{"compound": "In4P3As", "space_group": "#160", "method": "LDA", "unit-cell volume (hexagonal axes, 24 atoms) [Å³]": 613.5, "volume per atom [Å³]": 25.56}
{"compound": "RbAg2TaTe4", "space_group": "I-42m", "method": "r2SCAN+rVV10", "unit-cell volume [Å³]": 549.1, "number of formula units Z": 2}
{"compound": "Li2AuIn", "space_group": "#216", "method": "r²SCAN", "unit-cell volume [Å³]": 271.8, "number of atoms in the cell": 16}
{"compound": "C9H10AgNO2", "space_group": "#4", "method": "r2SCAN+rVV10", "unit-cell volume (Z = 2) [Å³]": 422.7, "volume per atom [Å³]": 9.190}
{"compound": "Ba2LaBiO6", "space_group": "#225", "method": "HSE06", "unit-cell volume (40 atoms) [Å³]": 684.8}
{"compound": "BaSrTiSnO6", "space_group": "#216", "method": "PBEsol", "unit-cell volume (40 atoms) [Å³]": 518.2, "volume per atom [Å³]": 12.96}
{"compound": "MgZnSSe", "space_group": "#156", "method": "PET-OMat-S (machine-learned potential)", "unit-cell volume (4 atoms) [Å³]": 93.76}
{"compound": "InGa2PAs2", "space_group": "#8", "method": "PET-OMat-S (machine-learned potential)", "unit-cell volume (12 atoms) [Å³]": 294.9, "volume per atom [Å³]": 24.57}